When tetragonal K₂MnGeSe₄ (#121) is calculated with r2SCAN+rVV10, the Ge 4p orbital occupancy per atom is 2.3, the Se 4p orbital occupancy per atom is 4.8 and the Se 4p-band center vs. VBM (occupied states) is -2.01 eV. When orthorhombic NbVMn (#74) is calculated with DFT-r2SCAN, the Nb 4d orbital occupancy per atom is 4.3, the occupied Nb 4d band center relative to the Fermi level is -2.02 eV, the V 3d orbital occupancy per atom is 4.0, the occupied V 3d band center relative to the Fermi level is -1.82 eV, the Mn 3d orbital occupancy per atom is 5.8 and the occupied Mn 3d band center relative to the Fermi level is -2.20 eV. When trigonal La₂AsBr₂ (#164) is calculated with r2SCAN+rVV10, the La 5d orbital occupancy per atom is 1.9, the La 4f orbital occupancy per atom is 0.2, the occupied La 4f band center relative to the Fermi level is -2.78 eV, the As 4s orbital occupancy per atom is 1.4, the occupied As 4s band center relative to the Fermi level is -10.71 eV and the As 4p orbital occupancy per atom is 3.7. We ran DFT-r2SCAN on orthorhombic Y₃Mg₃Zn₈ (#71) and found that its Y 4d orbital occupancy per atom is 2.8, its occupied Y 4d band center relative to the Fermi level is -1.80 eV, its Zn 3d orbital occupancy per atom is 10 and its occupied Zn 3d band center relative to the Fermi level is -7.37 eV. We ran r2SCAN+rVV10 on triclinic C₁₀H₈MnN₁₄ (#2) and found that its H 1s orbital occupancy per atom is 0.6 and its H 1s-band center vs. VBM (occupied states) is -7.22 eV. We ran DFT-r2SCAN on KCrSnS4 (Pm) and found that its Sn 5p orbital occupancy per atom is 2.0, its S 3p orbital occupancy per atom is 4.7 and its S 3p-band center vs. VBM (occupied states) is -2.12 eV. We ran r2SCAN+rVV10 on monoclinic Tl₂PdI₂Br₄ (#12) and found that its Tl 6s orbital occupancy per atom is 2.0, its Tl 6s-band center vs. VBM (occupied states) is -3.74 eV, its Tl 6p orbital occupancy per atom is 0.8, its Pd 4d orbital occupancy per atom is 8.7, its Pd 4d-band center vs. VBM (occupied states) is -3.58 eV and its I 5p orbital occupancy per atom is 5.1. We ran DFT-r2SCAN on BaPd(IO3)4 (P1) and found that its Ba 5p orbital occupancy per atom is 5.9, its Ba 5p-band center vs. VBM (occupied states) is -10.81 eV, its Pd 4d orbital occupancy per atom is 8.5, its Pd 4d-band center vs. VBM (occupied states) is -1.20 eV, its I 5p orbital occupancy per atom is 2.2 and its I 5p-band center vs. VBM (occupied states) is -5.66 eV. When trigonal LaScNpO₆ (#163) is calculated with r2SCAN+U, the Np 6d orbital occupancy per atom is 1.6, the Np 6d-band center vs. VBM (occupied states) is -3.29 eV, the Np 5f orbital occupancy per atom is 3.5, the Np 5f-band center vs. VBM (occupied states) is -1.42 eV, the O 2p orbital occupancy per atom is 4.7 and the O 2p-band center vs. VBM (occupied states) is -2.11 eV. We ran r2SCAN+U on CsTl2UCl6 (R3) and found that its Cs 5p orbital occupancy per atom is 6.0, its Cs 5p-band center vs. VBM (occupied states) is -9.01 eV, its Tl 6s orbital occupancy per atom is 2.0, its Tl 6s-band center vs. VBM (occupied states) is -5.30 eV, its Tl 6p orbital occupancy per atom is 0.7 and its U 6d orbital occupancy per atom is 1.6. We ran r2SCAN+U on rhombohedral K₂NiTeO₆ (#146) and found that its Te 5p orbital occupancy per atom is 1.2, its Te 5p-band center vs. VBM (occupied states) is -4.74 eV, its O 2p orbital occupancy per atom is 5.0 and its O 2p-band center vs. VBM (occupied states) is -2.04 eV. When hexagonal Y₁₀PtIn₃ (#194) is calculated with DFT-r2SCAN, the Y 4d orbital occupancy per atom is 2.0, the occupied Y 4d band center relative to the Fermi level is -1.37 eV, the Pt 5d orbital occupancy per atom is 8.9, the occupied Pt 5d band center relative to the Fermi level is -3.99 eV, the In 5s orbital occupancy per atom is 1.2 and the occupied In 5s band center relative to the Fermi level is -5.78 eV. When triclinic BaDyFe₄O₇ (#1) is calculated with r2SCAN+U, the Ba 5p orbital occupancy per atom is 5.9, the Ba 5p-band center vs. VBM (occupied states) is -12.82 eV, the Dy 5d orbital occupancy per atom is 1.2, the Dy 5d-band center vs. VBM (occupied states) is -4.49 eV, the Fe 3d orbital occupancy per atom is 6.1 and the Fe 3d-band center vs. VBM (occupied states) is -4.43 eV. We ran DFT-r2SCAN on tetragonal Ta₂Co₂In (#127) and found that its Ta 5d orbital occupancy per atom is 4.1, its occupied Ta 5d band center relative to the Fermi level is -2.91 eV, its Co 3d orbital occupancy per atom is 7.8, its occupied Co 3d band center relative to the Fermi level is -2.44 eV, its In 5s orbital occupancy per atom is 1.1 and its occupied In 5s band center relative to the Fermi level is -7.11 eV. We ran r2SCAN+rVV10 on rhombohedral LiPb₂InI₆ (#146) and found that its I 5p orbital occupancy per atom is 5.3 and its I 5p-band center vs. VBM (occupied states) is -2.20 eV. We ran DFT-r2SCAN on monoclinic CaMgNbO₄F (#15) and found that its Nb 4d orbital occupancy per atom is 2.7, its Nb 4d-band center vs. VBM (occupied states) is -2.53 eV, its O 2p orbital occupancy per atom is 5.0, its O 2p-band center vs. VBM (occupied states) is -1.34 eV, its F 2p orbital occupancy per atom is 5.8 and its F 2p-band center vs. VBM (occupied states) is -2.67 eV.